First-principles data

Compound; Symmetry; Method; Remark; Unit cell volume (8 atoms) [Å³]
NaF; I4/mmm; rVV10; doubtful: two programs disagree under rVV10; 130.0